Simulation summary

YPt<sub>2</sub>Cu (space group P4/mmm) / HISS / density of states within about 0.2 eV of the Fermi energy: 0.130 states/eV per atom
HfRh<sub>2</sub>Zn (space group Fm-3m), on the lattice of HfAu2Zn / SCAN / density of states within about 0.2 eV of the Fermi energy: 0.259 states/eV per atom / average v<sub>F</sub>: 4.121 10⁵ m/s
Au<sub>2</sub>In<sub>2</sub>Sb (space group P-3m1) / r2SCAN+rVV10 (remark: doubtful) / density of states within about 0.2 eV of the Fermi energy: 0.353 states/eV per atom
TiMnIrRu (space group P4<sub>2</sub>/mmc) / DFT-HSE06 / density of states within about 0.2 eV of the Fermi energy: 0.370 states/eV per atom / spin polarization near E<sub>F</sub>: 75.92 % / largest on-site spin moment: 4.078 μB
CrB-type zirconium monosilicide / r2SCAN+SOC / density of states within about 0.2 eV of the Fermi energy: 0.270 states/eV per atom
In<sub>3</sub>BP<sub>4</sub> (space group R-3m), at 6 GPa / DFT-r2SCAN / density of states within about 0.2 eV of the Fermi energy: 0.379 states/eV per atom
(010) TiRu<sub>3</sub>Al<sub>2</sub> surface (space group Cmmm), 12.7 Å film / DFT-HSE06 / density of states within about 0.2 eV of the Fermi energy: 0.446 states/eV per atom
YbCu2Si2 (space group I4/mmm), (100) surface, 5.9 Å film / v2-sregTM / density of states within about 0.2 eV of the Fermi energy: 0.406 states/eV per atom
beta-Sn (space group I41/amd), -1% biaxial strain in the (110) plane / DFT-HSE06 / density of states within about 0.2 eV of the Fermi energy: 0.412 states/eV per atom / average v<sub>F</sub>: 14.43 10⁵ m/s / E<sub>strained</sub> − E<sub>unstrained</sub>: 1.598 meV atom⁻¹ / mean in-plane stress σ<sub>∥</sub> (positive = tensile): -1.023 GPa
Cd<sub>4</sub>LaY (space group F-43m), on the lattice of Mg4LaY / DFT-r2SCAN / density of states within about 0.2 eV of the Fermi energy: 0.835 states/eV per atom
La4Pb2O (space group I4/mmm) / vdW-DF-cx / density of states within about 0.2 eV of the Fermi energy: 1.218 states/eV per atom
TiFe3Al2 (space group P4/mmm) / DFT-HSE06 / density of states within about 0.2 eV of the Fermi energy: 0.188 states/eV per atom / spin polarization near E<sub>F</sub>: -34.30 % / largest on-site spin moment: 2.403 μB